Simulation summary

crystal  symmetry  theory  result
BaMgTe2  I-42d, no. 122  HSEsol  unit cell volume 576.0 Å³; number of atoms in the cell 16
CrTi2NbN4  P2/m, no. 10  DFT-r2SCAN  unit cell volume 77.87 Å³; number of formula units Z 1